Simulation summary

With DFT (r2SCAN), we obtain for rhombohedral Au3SbS3 (space group R3c) a binding energy of a hydrogen-like acceptor of 65.6 meV, an orbital radius of a hydrogen-like acceptor of 9.0 Å, a binding energy of a hydrogen-like donor of 34.7 meV, an orbital radius of a hydrogen-like donor of 16.8 Å and a static permittivity that screens a point charge of 12.3.